DFT results

crystal & symmetry & method & result \\
\hline
VCoB$_3$ & Cmcm & r²SCAN & direction-averaged CLTE at room temperature (full QHA with r2SCAN) 6.2 ppm/°C; fraction of the positive contribution to thermal expansion canceled by modes with negative Grüneisen parameters at room temperature (r2SCAN) 0.0 % \\
BeCN$_2$ & Cm & r²SCAN+rVV10, fully quasi-harmonic & direction-averaged CLTE at room temperature (full QHA with r2SCAN) 6.8 ppm/°C \\
Sr$_4$Zn$_2$Sn$_3$N$_8$ & P$\bar{3}$m1 & r²SCAN+rVV10, fully quasi-harmonic & direction-averaged CLTE at room temperature (full QHA with r2SCAN) 10.3 ppm/°C \\
Th$_2$TiGeO$_8$ & I$\bar{4}$m2 & r²SCAN, fully quasi-harmonic & direction-averaged CLTE at room temperature (full QHA with r2SCAN) 2.5 ppm/°C \\